## TaB (tantalum monoboride) [#63], +1.5% [001] uniaxial strain, lateral dimensions fixed
rSCAN results
calculated band gap: 0.0 eV
experiment: unstrained TaB (Cmcm): band gap 0 eV (a metal, no gap)

## CsRbCd<sub>2</sub>P<sub>2</sub> [#99]
HSE06 results
calculated band gap: 1.2 eV

## K<sub>3</sub>Ce<sub>3</sub>MnS<sub>8</sub> [#166]
r2SCAN+rVV10 results
calculated band gap: 0.0 eV

## MgCN<sub>2</sub> (magnesium carbodiimide) [#194]
HSE06 results
calculated band gap: 5.0 eV